Calculated properties

Crystal  Symmetry  Functional  Result
TiIrZn<sub>3</sub>  No. 11  r2SCAN meta-GGA  EFG V<sub>zz</sub> (Ti) 6.71 ×10²¹ V/m²; η<sub>Q</sub>(Ti) 0.05; magnitude of the Ti quadrupole coupling constant 40.0 MHz; highest ν<sub>NQR</sub>(Ti) 8.58 MHz
CaPdAl<sub>3</sub>  No. 62  r2SCAN meta-GGA  EFG V<sub>zz</sub> (Ca) 2.11 ×10²¹ V/m²; η<sub>Q</sub>(Ca) 0.42; magnitude of the Ca quadrupole coupling constant 2.08 MHz; highest ν<sub>NQR</sub>(Ca) 0.439 MHz; EFG V<sub>zz</sub> (Pd) -2.34 ×10²¹ V/m²; η<sub>Q</sub>(Pd) 0.64
Sr3YAg4  P4/mmm  r2SCAN meta-GGA  EFG V<sub>zz</sub> (Y) 4.34 ×10²¹ V/m²; η<sub>Q</sub>(Y) 0.00
Tl3YPu2Se6  C2/m  r2SCAN+rVV10  EFG V<sub>zz</sub> (Y) 0.99 ×10²¹ V/m²; η<sub>Q</sub>(Y) 0.48
CaYNi<sub>4</sub>P<sub>4</sub>  No. 123  r2SCAN meta-GGA  EFG V<sub>zz</sub> (Ca) -0.55 ×10²¹ V/m²; η<sub>Q</sub>(Ca) 0.00; magnitude of the Ca quadrupole coupling constant 0.547 MHz; highest ν<sub>NQR</sub>(Ca) 0.117 MHz; EFG V<sub>zz</sub> (Y) -1.69 ×10²¹ V/m²; η<sub>Q</sub>(Y) 0.00
RbAgHfF<sub>6</sub>  No. 163  r2SCAN meta-GGA  EFG V<sub>zz</sub> (Hf) 4.46 ×10²¹ V/m²; η<sub>Q</sub>(Hf) 0.00; magnitude of the Hf quadrupole coupling constant 363 MHz; highest ν<sub>NQR</sub>(Hf) 77.9 MHz; EFG V<sub>zz</sub> (F) -2.45 ×10²¹ V/m²; η<sub>Q</sub>(F) 0.97
HfCo<sub>2</sub>Cu  No. 123  r2SCAN meta-GGA  EFG V<sub>zz</sub> (Hf) -1.03 ×10²¹ V/m²; η<sub>Q</sub>(Hf) 0.00; magnitude of the Hf quadrupole coupling constant 83.5 MHz; highest ν<sub>NQR</sub>(Hf) 17.9 MHz; EFG V<sub>zz</sub> (Co) 2.99 ×10²¹ V/m²; η<sub>Q</sub>(Co) 0.00
Fr<sub>2</sub>ZrBr<sub>6</sub>  No. 225  r2SCAN+rVV10  EFG V<sub>zz</sub> (Fr) 0.00 ×10²¹ V/m²; EFG V<sub>zz</sub> (Zr) 0.00 ×10²¹ V/m²; EFG V<sub>zz</sub> (Br) 11.5 ×10²¹ V/m²; η<sub>Q</sub>(Br) 0.00; magnitude of the Br quadrupole coupling constant 86.1 MHz; highest ν<sub>NQR</sub>(Br) 43.1 MHz
Cs<sub>2</sub>PaNpSe<sub>6</sub>  No. 225  r2SCAN+rVV10  EFG V<sub>zz</sub> (Cs) 0.02 ×10²¹ V/m²; EFG V<sub>zz</sub> (Se) -5.80 ×10²¹ V/m²; η<sub>Q</sub>(Se) 0.00
Bi<sub>2</sub>InO<sub>4</sub>Br  No. 123  r2SCAN meta-GGA  EFG V<sub>zz</sub> (Bi) -26.6 ×10²¹ V/m²; η<sub>Q</sub>(Bi) 0.00; magnitude of the Bi quadrupole coupling constant 272 MHz; highest ν<sub>NQR</sub>(Bi) 45.3 MHz; EFG V<sub>zz</sub> (In) -0.50 ×10²¹ V/m²; η<sub>Q</sub>(In) 0.00
Pd8GaSb2  C2/m  r2SCAN meta-GGA  EFG V<sub>zz</sub> (Ga) -4.54 ×10²¹ V/m²; η<sub>Q</sub>(Ga) 0.97; magnitude of the Ga quadrupole coupling constant 18.8 MHz; highest ν<sub>NQR</sub>(Ga) 10.8 MHz; EFG V<sub>zz</sub> (Sb) 5.35 ×10²¹ V/m²; η<sub>Q</sub>(Sb) 0.30
ScPd<sub>3</sub>Pt  No. 12  r2SCAN meta-GGA  EFG V<sub>zz</sub> (Sc) -1.52 ×10²¹ V/m²; η<sub>Q</sub>(Sc) 0.86; magnitude of the Sc quadrupole coupling constant 8.10 MHz; highest ν<sub>NQR</sub>(Sc) 1.60 MHz
LaGaAl  No. 12  r2SCAN meta-GGA  EFG V<sub>zz</sub> (La) 9.85 ×10²¹ V/m²; η<sub>Q</sub>(La) 0.31; magnitude of the La quadrupole coupling constant 49.1 MHz; highest ν<sub>NQR</sub>(La) 10.4 MHz; EFG V<sub>zz</sub> (Ga) 4.36 ×10²¹ V/m²; η<sub>Q</sub>(Ga) 0.27
WNi<sub>2</sub>RhPt  No. 11  r2SCAN meta-GGA  EFG V<sub>zz</sub> (W) -2.70 ×10²¹ V/m²; EFG V<sub>zz</sub> (Rh) -2.45 ×10²¹ V/m²
CsMnPO3F3  C2221  r2SCAN+U  EFG V<sub>zz</sub> (Mn) 5.89 ×10²¹ V/m²; η<sub>Q</sub>(Mn) 0.46; magnitude of the Mn quadrupole coupling constant 47.0 MHz; highest ν<sub>NQR</sub>(Mn) 13.6 MHz; EFG V<sub>zz</sub> (P) 6.23 ×10²¹ V/m²; η<sub>Q</sub>(P) 0.43
YNbAsO  No. 129  r2SCAN meta-GGA  EFG V<sub>zz</sub> (Y) 6.06 ×10²¹ V/m²; η<sub>Q</sub>(Y) 0.00; EFG V<sub>zz</sub> (Nb) 4.50 ×10²¹ V/m²; η<sub>Q</sub>(Nb) 0.00; magnitude of the Nb quadrupole coupling constant 34.8 MHz; highest ν<sub>NQR</sub>(Nb) 5.80 MHz
BaNi2Si2  I4/mmm  r2SCAN meta-GGA  EFG V<sub>zz</sub> (Ba) -10.4 ×10²¹ V/m²; η<sub>Q</sub>(Ba) 0.00; magnitude of the Ba quadrupole coupling constant 59.3 MHz; highest ν<sub>NQR</sub>(Ba) 29.6 MHz; EFG V<sub>zz</sub> (Ni) 0.92 ×10²¹ V/m²; η<sub>Q</sub>(Ni) 0.00
Ba<sub>2</sub>PdCu  No. 160  r2SCAN+rVV10  EFG V<sub>zz</sub> (Pd) 9.42 ×10²¹ V/m²; η<sub>Q</sub>(Pd) 0.00; magnitude of the Pd quadrupole coupling constant 150 MHz; highest ν<sub>NQR</sub>(Pd) 45.1 MHz; EFG V<sub>zz</sub> (Cu) 6.70 ×10²¹ V/m²; η<sub>Q</sub>(Cu) 0.00
Ba<sub>5</sub>As<sub>2</sub>  No. 15  r2SCAN+rVV10  EFG V<sub>zz</sub> (As) -4.16 ×10²¹ V/m²; η<sub>Q</sub>(As) 0.84; magnitude of the As quadrupole coupling constant 31.3 MHz; highest ν<sub>NQR</sub>(As) 17.4 MHz
Cs<sub>3</sub>CaGe<sub>2</sub>Br<sub>9</sub>  No. 164  r2SCAN+rVV10  EFG V<sub>zz</sub> (Ca) -0.041 ×10²¹ V/m²; η<sub>Q</sub>(Ca) 0.00; magnitude of the Ca quadrupole coupling constant 0.040 MHz; highest ν<sub>NQR</sub>(Ca) 0.009 MHz; EFG V<sub>zz</sub> (Ge) 0.145 ×10²¹ V/m²; η<sub>Q</sub>(Ge) 0.00
YIrF<sub>6</sub>  No. 148  r2SCAN meta-GGA  EFG V<sub>zz</sub> (Y) -1.99 ×10²¹ V/m²; η<sub>Q</sub>(Y) 0.00; EFG V<sub>zz</sub> (F) 14.8 ×10²¹ V/m²; η<sub>Q</sub>(F) 0.09
K<sub>5</sub>NaI<sub>6</sub>  No. 12  r2SCAN+rVV10  EFG V<sub>zz</sub> (Na) -0.02 ×10²¹ V/m²; η<sub>Q</sub>(Na) 0.02; magnitude of the Na quadrupole coupling constant 0.051 MHz; highest ν<sub>NQR</sub>(Na) 0.025 MHz
Tl<sub>2</sub>ZrI<sub>2</sub>Br<sub>4</sub>  No. 12  r2SCAN+rVV10  EFG V<sub>zz</sub> (Tl) 3.11 ×10²¹ V/m²; η<sub>Q</sub>(Tl) 0.98; EFG V<sub>zz</sub> (Zr) 4.56 ×10²¹ V/m²; η<sub>Q</sub>(Zr) 0.18; magnitude of the Zr quadrupole coupling constant 19.4 MHz; highest ν<sub>NQR</sub>(Zr) 5.78 MHz
BaAl4Sb2O12  I4/m  r2SCAN meta-GGA  EFG V<sub>zz</sub> (Ba) 15.9 ×10²¹ V/m²; η<sub>Q</sub>(Ba) 0.00; magnitude of the Ba quadrupole coupling constant 90.9 MHz; highest ν<sub>NQR</sub>(Ba) 45.5 MHz; EFG V<sub>zz</sub> (Al) 0.76 ×10²¹ V/m²; η<sub>Q</sub>(Al) 0.22
P  No. 74  r2SCAN meta-GGA  EFG V<sub>zz</sub> (P) -2.02 ×10²¹ V/m²; η<sub>Q</sub>(P) 0.66
Ca8LaPd6  R-3  r2SCAN meta-GGA  EFG V<sub>zz</sub> (La) 3.90 ×10²¹ V/m²; η<sub>Q</sub>(La) 0.00; magnitude of the La quadrupole coupling constant 19.4 MHz; highest ν<sub>NQR</sub>(La) 4.16 MHz; EFG V<sub>zz</sub> (Pd) 7.01 ×10²¹ V/m²; η<sub>Q</sub>(Pd) 0.48
cubic ReO<sub>3</sub>  -  r2SCAN meta-GGA  EFG V<sub>zz</sub> (Re) 0.00 ×10²¹ V/m²; EFG V<sub>zz</sub> (O) 4.80 ×10²¹ V/m²; η<sub>Q</sub>(O) 0.00; magnitude of the O quadrupole coupling constant 2.97 MHz; highest ν<sub>NQR</sub>(O) 0.891 MHz
CaBi<sub>2</sub>O<sub>4</sub>  No. 74  r2SCAN meta-GGA  EFG V<sub>zz</sub> (Ca) -0.71 ×10²¹ V/m²; η<sub>Q</sub>(Ca) 0.79; magnitude of the Ca quadrupole coupling constant 0.702 MHz; highest ν<sub>NQR</sub>(Ca) 0.140 MHz
Fr<sub>2</sub>B<sub>2</sub>S<sub>5</sub>  No. 63  r2SCAN+rVV10  EFG V<sub>zz</sub> (Fr) -12.2 ×10²¹ V/m²; η<sub>Q</sub>(Fr) 0.53; EFG V<sub>zz</sub> (B) 2.12 ×10²¹ V/m²; η<sub>Q</sub>(B) 0.68; magnitude of the B quadrupole coupling constant 2.09 MHz; highest ν<sub>NQR</sub>(B) 1.12 MHz
ordered Ba<sub>0.5</sub>Sr<sub>1.5</sub>Ga  No. 26  r2SCAN meta-GGA  EFG V<sub>zz</sub> (Ba) 9.93 ×10²¹ V/m²; η<sub>Q</sub>(Ba) 0.52; magnitude of the Ba quadrupole coupling constant 56.6 MHz; highest ν<sub>NQR</sub>(Ba) 29.6 MHz
Sr<sub>3</sub>AgBi<sub>3</sub>  No. 12  r2SCAN+rVV10  EFG V<sub>zz</sub> (Ag) 6.99 ×10²¹ V/m²; η<sub>Q</sub>(Ag) 0.85
NiCu<sub>3</sub>Al<sub>2</sub>  No. 65  r2SCAN meta-GGA  EFG V<sub>zz</sub> (Ni) -3.20 ×10²¹ V/m²; η<sub>Q</sub>(Ni) 0.51; magnitude of the Ni quadrupole coupling constant 12.5 MHz; highest ν<sub>NQR</sub>(Ni) 6.54 MHz; EFG V<sub>zz</sub> (Al) -0.40 ×10²¹ V/m²; η<sub>Q</sub>(Al) 0.23